Computed values

DFT-r2SCAN gives NdRh3B2 (P6/mmm) a formation energy of -0.73 eV/atom. DFT-HSE06 gives Cl on O's site in cubic Y2O3 (Ia-3) (remark: further charges may be stable) a 300 K emission peak width (FWHM) for capture of a VBM hole by the 0 charge state of 0.67 eV.